C36H16N4O2 (P-1) / r2SCAN+rVV10 / elastic constant C45 3.5 GPa / elastic constant C46 -0.6 GPa / elastic constant C56 -6.1 GPa
Nb5ZnB2 (#140) / r2SCAN meta-GGA / density of states at the Fermi level 0.57 per eV per atom